## perovskite RbMnF3 (space group Pm-3m)
LDA results
magnetic moment: 0.00 μB per formula unit

## FeOCl-type ZrNBr
rev-vdW-DF2 results
magnetic moment: 0.00 μB per formula unit

## Sc2S3 (space group Fddd)
r²SCAN results
magnetic moment: 0.00 μB per formula unit

## BaCo4F12 (space group C2/m)
r2SCAN+U results
magnetic moment: 0.00 μB per formula unit

## Ti6CrMn3Ir2 (space group Amm2)
GGA-PBEsol results
remark: another spin order may be lower
magnetic moment: 1.58 μB per formula unit

## Cu5Sn2Te7 (space group C2)
r²SCAN results
magnetic moment: 0.00 μB per formula unit

## CsLa(CO3)2 (space group C2/c)
r²SCAN results
magnetic moment: 0.00 μB per formula unit

## half-Heusler LaPdBi
GGA-PBE results
magnetic moment: 0.00 μB per formula unit

## Ti6VO12 (space group P1)
r2SCAN+U results
magnetic moment: 5.00 μB per formula unit

## normal spinel MnGa2O4
GGA-PBEsol results
remark: not the ground state
magnetic moment: 5.00 μB per formula unit

## EuMn2CSi (space group Cmcm)
PBE+U results
remark: another spin order may be lower
magnetic moment: 3.79 μB per formula unit

## Ba3InTi2O9 (space group P-3m1)
r²SCAN results
magnetic moment: 1.00 μB per formula unit